## Cs<sub>2</sub>Te<sub>5</sub> (C2/m)
DFT (LDA) results
cell volume (Z = 2): 534.1 Å³

## Sc<sub>3</sub>ZrSn<sub>2</sub> (P-4m2)
DFT (r2SCAN) results
cell volume: 142.9 Å³
number of atoms in the cell: 6

## Pt<sub>6</sub>CuSb (Fm-3m)
DFT (LDA) results
cell volume: 481.3 Å³
number of atoms in the cell: 32
volume per atom: 15.04 Å³

## BeSiP2 (Amm2)
DFT (r2SCAN) results
cell volume: 534.4 Å³
number of atoms in the cell: 32